DFT results

At the PBEsol level, TiSi3C4 (Cm) shows a volume of the unit cell (Z = 2) of 175.3 Å³. According to PBEsol, Ti2ZnN (P63/mmc) has a unit cell volume of 102.2 Å³ and a number of formula units Z of 2.